We ran r2SCAN+rVV10 and PBEsol+U on MnGa2Te3S (P1) (remark: signs depend on the cell's orientation) and found that its piezoelectric strain coefficient (d21) is 2.0 pC/N, its piezoelectric strain coefficient (d22) is -1.9 pC/N, its piezoelectric strain coefficient (d23) is 0.5 pC/N, its piezoelectric strain coefficient (d24) is -0.2 pC/N, its piezoelectric strain coefficient (d25) is 0.9 pC/N and its piezoelectric strain coefficient (d26) is -0.4 pC/N.
When CaZn2Ti2O7 (Imm2) is calculated with DFT (r2SCAN) (remark: signs depend on the cell's orientation), the piezoelectric strain coefficient (d15) is 19.0 pC/N, the piezoelectric strain coefficient (d24) is 14.7 pC/N, the piezoelectric strain coefficient (d31) is -5.6 pC/N, the piezoelectric strain coefficient (d32) is -2.7 pC/N and the piezoelectric strain coefficient (d33) is 14.6 pC/N.
We ran DFT (r2SCAN) on Cu2AlBS4 (I-4) (remark: signs depend on the cell's orientation) and found that its piezoelectric strain coefficient (d14) is 1.7 pC/N, its piezoelectric strain coefficient (d15) is -1.8 pC/N, its piezoelectric strain coefficient (d31) is -2.1 pC/N and its piezoelectric strain coefficient (d36) is -0.3 pC/N.
We ran DFT (r2SCAN) on InGa7N8 (Cm) (remark: signs depend on the cell's orientation) and found that its piezoelectric strain coefficient (d11) is 3.0 pC/N, its piezoelectric strain coefficient (d12) is -1.6 pC/N, its piezoelectric strain coefficient (d13) is -1.5 pC/N, its piezoelectric strain coefficient (d15) is 0.1 pC/N, its piezoelectric strain coefficient (d24) is 1.6 pC/N and its piezoelectric strain coefficient (d26) is -3.4 pC/N.
When čejkaite (tetrasodium uranyl tricarbonate) (Cc) is calculated with DFT (r2SCAN) (remark: signs depend on the cell's orientation), the piezoelectric strain coefficient (d31) is -2.4 pC/N, the piezoelectric strain coefficient (d32) is 1.6 pC/N, the piezoelectric strain coefficient (d33) is -0.5 pC/N and the piezoelectric strain coefficient (d35) is -1.6 pC/N.
When CdZn2Se3 (Cc) is calculated with r2SCAN+rVV10 and r2SCAN (remark: signs depend on the cell's orientation), the piezoelectric strain coefficient (d31) is -1.2 pC/N, the piezoelectric strain coefficient (d32) is -0.9 pC/N, the piezoelectric strain coefficient (d33) is 2.3 pC/N and the piezoelectric strain coefficient (d35) is 0.3 pC/N.
We ran r2SCAN+U and HSE06 on SrCoRhO6 (P1) (remark: signs depend on the cell's orientation) and found that its piezoelectric strain coefficient (d11) is 2.5 pC/N, its piezoelectric strain coefficient (d12) is -2.2 pC/N, its piezoelectric strain coefficient (d13) is -1.4 pC/N, its piezoelectric strain coefficient (d14) is -5.0 pC/N, its piezoelectric strain coefficient (d15) is -2.7 pC/N and its piezoelectric strain coefficient (d16) is 0.8 pC/N.
We ran r2SCAN+rVV10 and r2SCAN on BaMg2BiSb (P3m1) (remark: signs depend on the cell's orientation) and found that its piezoelectric strain coefficient (d15) is 0.3 pC/N, its piezoelectric strain coefficient (d22) is 0.1 pC/N, its piezoelectric strain coefficient (d31) is -0.1 pC/N and its piezoelectric strain coefficient (d33) is 0.0 pC/N.
When tetragonal chalcocite (dicopper sulfide) is calculated with DFT (r2SCAN) (remark: signs depend on the cell's orientation), the piezoelectric strain coefficient (d14) is -1.7 pC/N.
We ran DFT (r2SCAN) on Ag3Ga2AlSe6 (I-4) (remark: signs depend on the cell's orientation) and found that its piezoelectric strain coefficient (d14) is -13.5 pC/N, its piezoelectric strain coefficient (d15) is -0.2 pC/N, its piezoelectric strain coefficient (d31) is -0.1 pC/N and its piezoelectric strain coefficient (d36) is -1.3 pC/N.
When huntite-type terbium ferroborate is calculated with r2SCAN+U and HSE06 (remark: signs depend on the cell's orientation), the piezoelectric strain coefficient (d11) is -9.0 pC/N and the piezoelectric strain coefficient (d14) is 17.3 pC/N.
We ran DFT (r2SCAN) on Ag2SiS3 (Cmc21) (remark: signs depend on the cell's orientation) and found that its piezoelectric strain coefficient (d15) is -14.1 pC/N, its piezoelectric strain coefficient (d24) is -21.3 pC/N, its piezoelectric strain coefficient (d31) is -4.7 pC/N, its piezoelectric strain coefficient (d32) is -0.2 pC/N and its piezoelectric strain coefficient (d33) is 2.5 pC/N.
When Al2CO (aluminium monoxycarbide) (Pna21) is calculated with DFT (r2SCAN) (remark: signs depend on the cell's orientation), the piezoelectric strain coefficient (d15) is -0.7 pC/N, the piezoelectric strain coefficient (d24) is -3.0 pC/N, the piezoelectric strain coefficient (d31) is -2.5 pC/N, the piezoelectric strain coefficient (d32) is -2.4 pC/N and the piezoelectric strain coefficient (d33) is 7.0 pC/N.
When SrCaV2O6 (Pmc21) is calculated with PBEsol+U (remark: signs depend on the cell's orientation), the piezoelectric strain coefficient (d15) is -1.0 pC/N, the piezoelectric strain coefficient (d24) is -5.0 pC/N, the piezoelectric strain coefficient (d31) is -0.6 pC/N, the piezoelectric strain coefficient (d32) is -0.7 pC/N and the piezoelectric strain coefficient (d33) is 4.7 pC/N.
We ran DFT (r2SCAN) on CaPdSeO6 (P312) (remark: signs depend on the cell's orientation) and found that its piezoelectric strain coefficient (d14) is 0.6 pC/N and its piezoelectric strain coefficient (d22) is -1.7 pC/N.
We ran DFT (r2SCAN) on Sc3BO6 (Cmc21) (remark: signs depend on the cell's orientation) and found that its piezoelectric strain coefficient (d15) is 0.5 pC/N, its piezoelectric strain coefficient (d24) is -8.1 pC/N, its piezoelectric strain coefficient (d31) is -1.0 pC/N, its piezoelectric strain coefficient (d32) is -4.9 pC/N and its piezoelectric strain coefficient (d33) is 1.1 pC/N.
We ran DFT (r2SCAN) on 4H-carborundum (P63mc) (remark: signs depend on the cell's orientation) and found that its piezoelectric strain coefficient (d15) is 0.1 pC/N, its piezoelectric strain coefficient (d31) is -0.1 pC/N and its piezoelectric strain coefficient (d33) is 0.2 pC/N.
When BaHfSi3O9 (P-6c2) is calculated with DFT (r2SCAN) (remark: signs depend on the cell's orientation), the piezoelectric strain coefficient (d22) is 1.5 pC/N.
We ran r2SCAN+rVV10 and r2SCAN on MgSe (magnesium selenide) (R3m) (remark: signs depend on the cell's orientation) and found that its piezoelectric strain coefficient (d15) is -9.7 pC/N, its piezoelectric strain coefficient (d22) is 1.3 pC/N, its piezoelectric strain coefficient (d31) is -4.2 pC/N and its piezoelectric strain coefficient (d33) is 8.7 pC/N.
When half-Heusler ScPdBi is calculated with DFT (r2SCAN) (remark: signs depend on the cell's orientation), the piezoelectric strain coefficient (d14) is 3.3 pC/N.
We ran r2SCAN+rVV10 and r2SCAN on SiP2S6 (R3) (remark: signs depend on the cell's orientation) and found that its piezoelectric strain coefficient (d11) is 0.0 pC/N, its piezoelectric strain coefficient (d14) is 0.6 pC/N, its piezoelectric strain coefficient (d15) is 4.6 pC/N, its piezoelectric strain coefficient (d22) is -2.9 pC/N, its piezoelectric strain coefficient (d31) is -0.1 pC/N and its piezoelectric strain coefficient (d33) is 1.0 pC/N.
We ran DFT (r2SCAN) on SrCaLaBiO6 (Pc) (remark: signs depend on the cell's orientation) and found that its piezoelectric strain coefficient (d11) is 1.7 pC/N, its piezoelectric strain coefficient (d12) is 0.0 pC/N, its piezoelectric strain coefficient (d13) is -0.9 pC/N, its piezoelectric strain coefficient (d15) is 1.8 pC/N, its piezoelectric strain coefficient (d24) is -2.6 pC/N and its piezoelectric strain coefficient (d26) is 0.0 pC/N.
We ran DFT (r2SCAN) on NaSr3Be3(BO3)3F4 (R3m) (remark: signs depend on the cell's orientation) and found that its piezoelectric strain coefficient (d15) is 3.0 pC/N, its piezoelectric strain coefficient (d22) is 11.3 pC/N, its piezoelectric strain coefficient (d31) is 0.6 pC/N and its piezoelectric strain coefficient (d33) is -0.5 pC/N.